triclinic WAlLa2N5 (#1) by r²SCAN -> volume of the conventional unit cell (72 atoms) 1109 Å³, volume per atom 15.40 Å³